Calculated properties

[r2SCAN] Ruddlesden–Popper Sr3Ru2O7 (Ccce, No. 68) (remark: may be too low, without LO-TO splitting): highest phonon frequency = 654 cm-1